We ran r²SCAN on Gd₂Ge₂O₇ (C2/m) and found that its B/G is 2.77, its longitudinal sound velocity v_L is 5.58 km/s, its transverse sound velocity is 2.75 km/s, its Debye-averaged speed of sound is 3.09 km/s, its Debye temperature T_D is 377 K and its minimum lattice thermal conductivity is 1.0 W/m·K.
When Y₂BiIrO₈ (Cmmm) is calculated with r²SCAN, the B/G is 2.35, the longitudinal sound velocity v_L is 5.91 km/s, the transverse sound velocity is 3.08 km/s, the Debye-averaged speed of sound is 3.44 km/s, the Debye temperature T_D is 429 K and the minimum lattice thermal conductivity is 1.2 W/m·K.